LDA gives Co₃Pd₂Ge₃ (P3m1) a conventional cell volume (Z = 1) of 102.5 Å³ and a volume per atom of 12.81 Å³.
LDA predicts that 1T-palladium ditelluride has a volume of the conventional unit cell of 69.63 Å³ and a number of formula units Z of 1.
r2SCAN gives rutile HfO2 (P42/mnm) a cell volume V (6 atoms) of 75.38 Å³.
revPBE+D3 predicts that klockmannite CuSe (P63/mmc) has a unit cell volume of 230.5 Å³ and a number of formula units Z of 6.
r2SCAN gives Dy₅Tm₃Ir₂In₂ (F4̄3m) a cell volume of 2478 Å³, a number of formula units Z of 8 and a volume per atom of 25.81 Å³.
PBEsol predicts that TiSi₃C₄ (R3m) has a unit-cell volume (hexagonal axes, Z = 3) of 263.0 Å³.
PBEsol predicts that BaEr2ZnO5 (Pnma) has a volume of the unit cell of 476.3 Å³, a number of atoms in the cell of 36 and a volume per atom of 13.23 Å³.
PBEsol gives alpha-PbO2-type silicon(IV) oxide a volume of the unit cell (12 atoms) of 92.69 Å³.
r²SCAN+U gives Pb₂V₃O₉ (P1) a unit cell volume of 381.9 Å³ and a number of atoms in the cell of 28.
r2SCAN predicts that Y₂₇NiB₅₃ (P6̄m2) has a conventional cell volume of 991.4 Å³ and a number of atoms in the cell of 81.
SevenNet-l3i5 (machine-learned potential) predicts that NaBaOH (P4/nmm) has a unit cell volume (Z = 2) of 145.8 Å³.
r2SCAN predicts that ThMnNiGe2 (P42/mmc) has a unit-cell volume of 177.4 Å³ and a number of formula units Z of 2.
r2SCAN gives calcium monouranate (CaUO₄) (Cmmm) a volume of the unit cell of 177.1 Å³, a number of formula units Z of 2 and a volume per atom of 14.76 Å³.
r2SCAN gives Mg₂IrAg (P4/mmm) a volume of the unit cell of 65.16 Å³ and a number of atoms in the cell of 4.
r2SCAN gives Y2Cu17 (R-3m) a volume of the conventional unit cell (hexagonal axes, 57 atoms) of 763.8 Å³.
r2SCAN gives SrGaSiH (P3m1) a unit cell volume of 74.92 Å³ and a number of formula units Z of 1.